| Formula | Symmetry | Case | Method | Remark | Magnetic moment [μB per atom] |
|---|---|---|---|---|---|
| nickel | - | (001) surface, 5.2 Å thick | DFT (LDA) | - | 0.71 |
| FeSi-type PdGa | - | - | DFT (r2SCAN) | - | 0.00 |
| Li<sub>6</sub>BaPd | No. 8 | - | DFT (r2SCAN) | - | 0.00 |
| LaNiO3 | R-3c | - | DFT (r2SCAN) | - | 0.00 |
| TbFeN<sub>2</sub> | No. 123 | - | DFT (r2SCAN) | 4f moments left out | 0.00 |
| Mg<sub>3</sub>Co<sub>2</sub>O<sub>6</sub> | No. 12 | - | DFT (r2SCAN) | - | 0.00 |
| KCuS | P63/mmc | - | r2SCAN+rVV10 | - | 0.00 |
| CsCuCl3 | P212121 | - | r2SCAN+rVV10 | the magnetic order is undecided | 0.00 |
| lithium indium telluride | No. 23 | - | r2SCAN+rVV10 | - | 0.00 |
| NdThGeP | No. 109 | - | r2SCAN+rVV10 | 4f moments left out | 0.00 |
| ReNiOs | No. 11 | - | DFT (r2SCAN) | - | 0.00 |
| AgSbSe2 | P-3m1 | - | HSEsol | - | 0.00 |
| LuYWO<sub>6</sub> | No. 2 | - | DFT (r2SCAN) | - | 0.00 |
| Pt<sub>3</sub>Ga | No. 74 | - | DFT (PBE) | - | 0.00 |
| BaAgInP<sub>2</sub> | No. 119 | - | r2SCAN+rVV10 | - | 0.00 |
| palladium thiophosphate | No. 164 | - | r2SCAN+rVV10 | - | 0.00 |
| phosphorus oxyfluoride | No. 164 | - | r2SCAN+rVV10 | - | 0.00 |
| Sr2YSbO6 | P21/c | - | DFT (PBE) | - | 0.00 |
| Cs<sub>3</sub>Rb<sub>3</sub>Au<sub>2</sub>(N<sub>3</sub>)<sub>4</sub> | No. 12 | - | r2SCAN+rVV10 | - | 0.00 |
| K<sub>8</sub>OBr<sub>6</sub> | No. 225 | - | DFT (r2SCAN) | - | 0.00 |
| LaPtGe | P63/mmc | - | DFT (PBE) | - | 0.00 |
| Cu2ZnSnS4 | I-42m | - | DFT (r2SCAN) | - | 0.00 |
| NdOsSi | No. 62 | - | DFT (r2SCAN) | 4f moments left out | 0.00 |
| rock-salt LaTe | Fm-3m | - | r2SCAN+rVV10 | - | 0.00 |